First-principles data

| formula | symmetry | system | functional | remark | result | measured |
|---|---|---|---|---|---|---|
| SnHg$_2$Se$_4$ | No. 82 | - | r²SCAN+rVV10 | - | vibrational entropy at 50 K 70.7 J/(mol K); vibrational entropy at 100 K 147.0 J/(mol K); vibrational entropy at 200 K 251.3 J/(mol K); vibrational entropy at 298 K 317.1 J/(mol K); vibrational entropy at 600 K 436.8 J/(mol K); vibrational entropy at 1000 K 525.7 J/(mol K) | - |
| ScIrRhSi2 | I-4m2 | - | PBEsol+DMFT | - | γ 5.230 mJ/(mol K²) | - |
| Y2FeAu | P4/mmm | +1.5% biaxial strain in the (001) plane | PBEsol+DMFT | - | γ 14.780 mJ/(mol K²) | - |
| YbBaPBr | No. 160 | - | r²SCAN+rVV10 | - | energy above the convex hull 94 meV atom⁻¹; cohesive energy 4.15 eV atom⁻¹; N(E$_F$) 0.79 per eV per atom; bare Sommerfeld coefficient 7.48 mJ/(mol K²); crystal density 5.81 g/cm^3; E$_{form}$ (SOC) -1.769 eV atom⁻¹ | - |
| PdGa2Al8 | C2/m | - | r²SCAN | - | energy above the convex hull 100 meV atom⁻¹; cohesive energy 3.60 eV atom⁻¹; N(E$_F$) 0.33 per eV per atom; bare Sommerfeld coefficient 8.6 mJ/(mol K²); crystal density 4.41 g/cm^3 | - |
| InZr$_4$MgC$_2$ | No. 187 | - | r²SCAN | - | energy above the convex hull 19 meV atom⁻¹; cohesive energy 5.94 eV atom⁻¹; N(E$_F$) 0.61 per eV per atom; bare Sommerfeld coefficient 11.44 mJ/(mol K²); crystal density 5.83 g/cm^3 | - |
| SnSc$_3$O | No. 127 | - | r²SCAN | - | molar electronic heat capacity C$_e$ 2.5 J/(mol K) | - |
| AlB$_2$ (aluminium diboride) | No. 191 | - | DFT-LDA | - | third-law entropy at 298.15 K 34.92 J/(mol K) | standard entropy = 34.73 J/(mol K) (298.15 K) |
| CaSbTe2 | P4/mmm | - | r²SCAN+rVV10 | - | energy above the convex hull 105 meV atom⁻¹; cohesive energy 3.42 eV atom⁻¹; N(E$_F$) 0.34 per eV per atom; bare Sommerfeld coefficient 3.20 mJ/(mol K²); crystal density 5.47 g/cm^3; E$_{form}$ (SOC) -0.907 eV atom⁻¹ | - |
| Nb$_2$SiC | No. 194 | +1% biaxial strain in the (0001) plane | PBEsol+DMFT | - | γ 3.344 mJ/(mol K²) | - |
| MoNbAs$_2$ | No. 44 | - | PBEsol+DMFT | - | γ 4.232 mJ/(mol K²) | - |
| a-Hf–Ti–Zr–O (17.3 at.% Hf, 8.7 at.% Ti, 7.3 at.% Zr and 66.7 at.% O) | - | - | r²SCAN+rVV10 | a learned potential made the glass | phonon entropy S$_{ph}$ (T = 300 K) 2.29 k_B per atom; zero-point vibrational energy (ZPVE) 70.0 meV atom⁻¹ | - |